tetragonal AsPd5Sb (001) (P4/mmm) (PdSb-terminated, with 2 Pd beneath) was studied in r²SCAN, where its workfunction equals 4.8 eV. trigonal In2Sb2Te5 (0001) (P-3m1) was studied in r2SCAN+rVV10, where its workfunction equals 5.0 eV. Within r2SCAN+rVV10, tetragonal CaLa2Sb2 (001) (I4/mmm) is found to have a workfunction of 3.0 eV. tetragonal Ga4NiTi5 (110) (P4/mmm) (t_film = 3.9 Å) was studied in GGA-PBEsol, where its workfunction equals 4.0 eV. Within r²SCAN, cubic FeMnTi2 (100) (Fm-3m) (MnFe-terminated, with 2 Ti beneath) is found to have a workfunction of 3.6 eV. The (101) surface of Zr5Ru4Ni (P4/mmm) (9.5 Å film) was studied in r²SCAN, where its workfunction equals 3.6 eV. Within r²SCAN, orthorhombic GaIr2La2 (010) (Cmce) is found to have a workfunction of 2.2 eV. hexagonal N2Sc3Si (21-30) (P6_3/mmc) was studied in r²SCAN, where its workfunction equals 2.4 eV. trigonal AuPt2Sb2Sc3Sn (11-20) (P3m1) was studied in r²SCAN, where its workfunction equals 4.0 eV. cubic F6K2NaZn (110) (Fm-3m) (t_film = 8.8 Å) was studied in HSE, where its workfunction equals 8.6 eV. trigonal Ca9N2Sn3 (10-10) (P-3m1) (terminated by 2 Ca, with SnN beneath) was studied in r²SCAN, where its workfunction equals 3.0 eV. trigonal Al3N2Sc9 (10-10) (P-3m1) (terminated by 2 Sc, with ScAlN, 2 Sc and ScAlN beneath) was studied in r²SCAN, where its workfunction equals 3.4 eV. Within BEEF-vdW, orthorhombic P2Pd7Sn (110) (Fmmm) (t_film = 5.9 Å) is found to have a workfunction of 4.7 eV. hexagonal B2Ir3Lu (11-21) (P6/mmm) (Ir-terminated, with LuIr2B2 beneath) was studied in r²SCAN, where its workfunction equals 4.8 eV. monoclinic Hf2S3 (010) (C2/m) (t_film = 5.3 Å) was studied in GGA-PBEsol, where its workfunction equals 4.3 eV. A (100)-oriented film of Au4Cu5Zn (thickness ≈ 13 Å, indices referred to the ordered cell, Hg substituted for the outermost Au) was studied in GGA-PBEsol, where its workfunction equals 4.4 eV. Within r²SCAN, monoclinic CoSi3Y3 (001) (C2/m) (Si-terminated, with Y beneath) is found to have a workfunction of 3.0 eV. Within r²SCAN, tetragonal GeNi3 (001) (I4/mmm) (NiGe-terminated, with 2 Ni beneath) is found to have a workfunction of 4.6 eV. trigonal Al5Mo (10-11) (P321) (terminated by 3 Al (out of 7 Al), with half a plane of Al, Al (out of Mo2Al3), 2 Al (out of 6 Al), half a plane of Al, Al (out of MoAl), MoAl (out of MoAl2), MoAl, 2 Al (out of 5 Al), Al, Al (out of MoAl), MoAl (out of MoAl2), MoAl, half a plane of Al, 5 Al (out of 6 Al), Al, Mo2Al2 (out of Mo2Al3), half a plane of Al, 6 Al (out of 7 Al) and 2 Al beneath) was studied in r²SCAN, where its workfunction equals 4.2 eV. Within r²SCAN, the (112) surface of Fe3GaSi2 (P4/mmm) (no spin) is found to have a workfunction of 4.8 eV. rhombohedral KLa3Te4 (01-18) (R-3m) was studied in r2SCAN+rVV10, where its workfunction equals 2.9 eV. Within r²SCAN, orthorhombic AuBaSi3Sr (111) (Fmmm) is found to have a workfunction of 3.0 eV. Within r²SCAN, the (100) surface of ScPd2Zn2 (C2/m) (ending in Pd over 2 Zn) is found to have a workfunction of 4.3 eV. Within r2SCAN+rVV10, orthorhombic GaPt4Zn3 (011) (Pmmm) is found to have a workfunction of 5.1 eV.